1. amorphous Al60Si40 oxynitride with 27% N: r2SCAN+rVV10 (remark: a learned potential made the glass; this method failed its lab check; its conductivities tend to be low) Allen-Feldman thermal conductivity (600 K) 1.58 W/(m K)
2. amorphous 85.2In2O3–14.8SnO2 (mol%): r2SCAN+rVV10 (remark: a learned potential made the glass; this method failed its lab check; its conductivities tend to be low) Allen-Feldman thermal conductivity (600 K) 0.918 W/(m K)
3. amorphous Sb33Ge14Te53: r2SCAN+rVV10 (remark: a learned potential made the glass; this method failed its lab check; its conductivities tend to be low) Allen-Feldman thermal conductivity (600 K) 0.163 W/(m K)
4. amorphous B54C46 at 1.868 g/cm³: r2SCAN+rVV10 (remark: a learned potential made the glass; this method failed its lab check; its conductivities tend to be low) Allen-Feldman thermal conductivity (100 K) 0.396 W/(m K), Allen-Feldman thermal conductivity (150 K) 0.699 W/(m K), Allen-Feldman thermal conductivity (200 K) 0.983 W/(m K), Allen-Feldman thermal conductivity (250 K) 1.22 W/(m K), Allen-Feldman thermal conductivity (400 K) 1.69 W/(m K), Allen-Feldman thermal conductivity (500 K) 1.86 W/(m K)
5. amorphous 24Y2O3–21Al2O3–55SiO2 (mol%): r2SCAN+rVV10 (remark: a learned potential made the glass; this method failed its lab check; its conductivities tend to be low) Allen-Feldman thermal conductivity (100 K) 0.403 W/(m K), Allen-Feldman thermal conductivity (150 K) 0.555 W/(m K), Allen-Feldman thermal conductivity (200 K) 0.659 W/(m K), Allen-Feldman thermal conductivity (250 K) 0.734 W/(m K), Allen-Feldman thermal conductivity (400 K) 0.860 W/(m K), Allen-Feldman thermal conductivity (500 K) 0.903 W/(m K)
6. amorphous Sb24Ge6Se70: r2SCAN+rVV10 (remark: a learned potential made the glass; this method failed its lab check; its conductivities tend to be low) Allen-Feldman thermal conductivity (100 K) 0.135 W/(m K), Allen-Feldman thermal conductivity (150 K) 0.142 W/(m K), Allen-Feldman thermal conductivity (200 K) 0.145 W/(m K), Allen-Feldman thermal conductivity (250 K) 0.146 W/(m K), Allen-Feldman thermal conductivity (400 K) 0.148 W/(m K), Allen-Feldman thermal conductivity (500 K) 0.148 W/(m K)
7. amorphous Ge34As10Se30Te26: r2SCAN+rVV10 (remark: a learned potential made the glass; this method failed its lab check; its conductivities tend to be low) Allen-Feldman thermal conductivity (600 K) 0.148 W/(m K)
8. amorphous As5Se86Te9: r2SCAN+rVV10 (remark: a learned potential made the glass; this method failed its lab check; its conductivities tend to be low) Allen-Feldman thermal conductivity (100 K) 0.126 W/(m K), Allen-Feldman thermal conductivity (150 K) 0.131 W/(m K), Allen-Feldman thermal conductivity (200 K) 0.133 W/(m K), Allen-Feldman thermal conductivity (250 K) 0.134 W/(m K), Allen-Feldman thermal conductivity (400 K) 0.135 W/(m K), Allen-Feldman thermal conductivity (500 K) 0.136 W/(m K)
9. amorphous Si50Ba33Ti17 oxide: r2SCAN+rVV10 (remark: a learned potential made the glass; this method failed its lab check; its conductivities tend to be low) Allen-Feldman thermal conductivity (100 K) 0.329 W/(m K), Allen-Feldman thermal conductivity (150 K) 0.423 W/(m K), Allen-Feldman thermal conductivity (200 K) 0.487 W/(m K), Allen-Feldman thermal conductivity (250 K) 0.533 W/(m K), Allen-Feldman thermal conductivity (400 K) 0.615 W/(m K), Allen-Feldman thermal conductivity (500 K) 0.645 W/(m K)